Formula  Functional  Remark  Valence band discontinuity ΔEv (positive if higher in InGaP2) [eV]  Conduction band discontinuity ΔEc (positive if higher in InGaP2) [eV]
P-4m2 InGaP2(001) [zincblende (100)] on F-43m AlAs(100), fit 2  r2SCAN+rVV10 with dielectric-dependent hybrid r2SCAN band edges  not checked against measurements  0.26  -0.08